Compound  Space group  Method  Electron–phonon coupling constant λ  Partial λ of the lowest three phonon branches relative to λ_tot [%]  Superconducting critical temperature Tc [K]  Anisotropic Tc [K]  Tc^McMillan [K]  Tc^AD [K]
Sr3In11  Immm  r²SCAN  0.58  21  0.99  1.0  1.2  1.2
ordered Sr0.5Ca0.5GaSi  P63/mmc  r²SCAN  1.08  49  7.9  8.9  8.1  8.7